First-principles data

MACE-MPA-0 (machine-learned potential) predicts that CrHf2Zn in P4/mmm has a unit cell volume (Z = 1) of 70.26 Å³ and a volume per atom of 17.56 Å³.